| Crystal | Space group | Theory | ⟨ε$_2$^inter⟩ (800–2500 nm) |
|---|---|---|---|
| Sc3NiRh2In3 | P-62m | DFT (r2SCAN) | 33 |